Calculated properties

formula  theory  share of the lattice thermal conductivity that is tunnelling between modes at 600 K by the Boltzmann equation in r2SCAN [%]  ratio of the best direction's lattice thermal conductivity to the worst's at 600 K by the Boltzmann equation in r2SCAN  lattice thermal conductivity in its worst direction at 600 K by the Boltzmann equation in r2SCAN [W/(m K)]  mean width of the phonons, as a share of their frequency, at 600 K by the Boltzmann equation in r2SCAN [%]  mean lattice thermal conductivity in r2SCAN at 600 K [W/(m K)]
CaFe2O4-type O4SrY2  Boltzmann equation in r2SCAN  26.45  2.11  1.68  5.56  2.34